DFT results

When AlLa3O (P4/mmm, no. 123) is calculated with LAK, the unit cell volume (5 atoms) is 131.6 Å³ and the volume per atom is 26.32 Å³.
We ran rigid-ion Morse (force field) on rutile O2Sn and found that its unit cell volume is 71.80 Å³ and its number of formula units Z is 2.
We ran r²SCAN+rVV10 on Ag2Cl2I (Immm, no. 71) and found that its unit cell volume is 260.7 Å³ and its number of formula units Z is 2.
We ran r²SCAN on ScZr2Au6 (C2/m) and found that its unit cell volume is 338.4 Å³, its number of atoms in the cell is 18 and its volume per atom is 18.80 Å³.